First-principles data

orthorhombic Y3Rh2Ge3 [No. 63] was studied in r2SCAN meta-GGA, where its abs. cross section per particle volume (small sphere in water, 400–700 nm) equals 17 μm²/μm³ and its abs. cross section per particle volume (small sphere in water, 700–1350 nm) equals 6.3 μm²/μm³.

Within r2SCAN meta-GGA, orthorhombic SrLaNi2 [No. 38] is found to have an abs. cross section per particle volume (small sphere in water, 400–700 nm) of 17 μm²/μm³ and an abs. cross section per particle volume (small sphere in water, 700–1350 nm) of 6.2 μm²/μm³.